With HSE06 + spin-orbit coupling, we obtain for holes in N2O6Zn (R-3) (remark: The holes are so heavy that they may hop rather than move in bands, which the calculation assumes) a highest power factor over relaxation time (300 K) of 14 ×10¹⁰ W/(m K² s), a highest power factor over relaxation time (600 K) of 15 ×10¹⁰ W/(m K² s) and a highest power factor over relaxation time (900 K) of 13 ×10¹⁰ W/(m K² s).
Calculations on CaCd2Ag2 (I4/mmm) (on the lattice of CaAu2Ag2) with MS2 yield a density of states within about 0.2 eV of the Fermi level of 0.448 states/eV per atom.
Calculations on CdMg2Ni (Fm-3m) with MACE-MPA-0 (machine-learned potential) yield a bulk modulus of 66 GPa.
With r2SCAN+rVV10, we obtain for Hg2HfCl5 (P-1) a field gradient's asymmetry (Hf) of 0.28.
Calculations on amorphous Ti46P24Ta15Zr15 with r2SCAN meta-GGA (remark: a learned potential made the glass; this method failed its lab check) yield a total thermal conductivity (100 K) of 1.61 W/(m K), a total thermal conductivity (150 K) of 2.29 W/(m K), a total thermal conductivity (200 K) of 2.95 W/(m K), a total thermal conductivity (250 K) of 3.59 W/(m K), a total thermal conductivity (400 K) of 5.50 W/(m K) and a total thermal conductivity (500 K) of 6.80 W/(m K).
With r2SCAN+rVV10, we obtain for As2BaIn2 (P63/mmc) a states at the Fermi level per eV per atom of its element (Ba 5d) of 0.00, a states at the Fermi level per eV per atom of its element (In 5s) of 0.001, a states at the Fermi level per eV per atom of its element (In 5p) of 0.00, a states at the Fermi level per eV per atom of its element (As 4s) of 0.00 and a states at the Fermi level per eV per atom of its element (As 4p) of 0.002.
With r2SCAN + spin-orbit coupling, we obtain for holes in O4SnSr2 (Cmce) (remark: The holes are so heavy that they may hop rather than move in bands, which the calculation assumes) a Seebeck coefficient at 300 K (doping 1e+18 per cm³) of 763 μV/K, a Seebeck coefficient at 300 K (doping 1e+19 per cm³) of 564 μV/K, a Seebeck coefficient at 300 K (doping 1e+20 per cm³) of 369 μV/K and a Seebeck coefficient at 300 K (doping 1e+21 per cm³) of 190 μV/K.
With r2SCAN + spin-orbit coupling, we obtain for n-type carriers in Ni2S4Sr (P21/m) (remark: The undoped crystal's own electrons and holes change the coefficient by 10 μV/K or more up to 10¹⁸ per cm³ at 600 K and up to 10¹⁹ at 900 K, and the second set's often at heavier doping and lower temperature too. Those values hang on the gap, and on giving electrons and holes the same relaxation time. r2SCAN usually makes a gap too narrow) a Seebeck coefficient at 900 K (doping 1e+18 per cm³) of -359 μV/K, a Seebeck coefficient at 900 K (doping 1e+19 per cm³) of -374 μV/K, a Seebeck coefficient at 900 K (doping 1e+20 per cm³) of -249 μV/K and a Seebeck coefficient at 900 K (doping 1e+21 per cm³) of -84 μV/K.
Calculations on PbS2Se2W (C2/m) with HSE06 hybrid DFT yield a density of states within about 0.2 eV of the Fermi level of 0.299 states/eV per atom.
Calculations on Al5As3Se3 (Pmc21) with r2SCAN+rVV10 yield a bulk modulus of 53 GPa.
Calculations on Ge2HgNiY (I-4m2) (at the lattice parameters of YNiHgSi2) with DFT (PBEsol) yield a lowest optical phonon at the zone centre (negative if imaginary) of 25.75 cm⁻¹.
With r2SCAN meta-GGA, we obtain for ordered Cd0.2Zn0.8O (I-4m2) a shear modulus of 32.5 GPa, a Young's modulus of 90.6 GPa, a Poisson ratio of 0.39, a density of 5.99 g/cm³, a hydrostatic bulk modulus of 140 GPa and a universal anisotropy index of 1.6.
Calculations on BaMgP2Sr (Cmc21) with r2SCAN+rVV10 yield a gap slope with pressure of -48.7 meV/GPa, a computed gap slope with log volume of 2.16 eV, a computed least direct gap slope with log volume of 1.75 eV and a hydrostatic bulk modulus of 44.4 GPa.
Calculations on CeNa3Rh2S6 (C2/m) with r2SCAN meta-GGA yield a net magnetic moment of 0.00 μB/atom.
Calculations on As4Mn5 (Cmc21) with r2SCAN meta-GGA yield a plasma frequency of 2.35 eV, a rms Fermi velocity of 3.21 ×10⁵ m/s, a resistivity times mean free path of 34.2 ×10⁻¹⁶ Ω m², a lowest plasma frequency of 1.72 eV, a highest plasma frequency of 3.02 eV and a resistivity times mean free path along best axis of 22.4 ×10⁻¹⁶ Ω m².
Calculations on CaPdP2O7 (Imma) with r2SCAN meta-GGA yield a gap slope with pressure of -27.1 meV/GPa, a computed gap slope with log volume of 2.05 eV, a computed least direct gap slope with log volume of 2.00 eV and a hydrostatic bulk modulus of 75.6 GPa.